First-principles data

formula  space group  system  functional  remark  mean electron effective mass [m_e]
BN  P-6m2  -3% biaxial strain in the (0001) plane  rev-vdW-DF2  -  0.76
Li4NH  I41/a  -  revPBE+D3(BJ)  -  0.62
Tl2Ge2Se5  C2/c  -  r2SCAN+rVV10  -  1.03
rock-salt LiCl  Fm-3m  +3.6% biaxial strain in the (001) plane  r2SCAN  -  0.46
Li2TiO3  C2/c  -2.4% biaxial strain in the (001) plane, other dimensions held  PBE  -  0.97
GaB3P4  P-43m  -  PBE+D3  -  0.24
loellingite FeAs2  -  uniaxial strain ε = -3% along [100]  LDA  doubtful: the gap is so narrow that the bands may be inverted  1.82
pyrite FeS2  -  P = 20 GPa  PBEsol  doubtful: the gap is so narrow that the bands may be inverted  0.30
Mg2Cd3O5  R3m  -  PBEsol  -  0.12
ceria (CeO2)  Fm-3m  uniaxial strain ε = -2% along [111]  LAK  doubtful  3.57
MgHgS2  P-4m2  (001) in-plane biaxial strain of +1%  PBEsol  -  0.14
Ca3PCl3 perovskite  -  -  r2SCAN+rVV10  -  0.54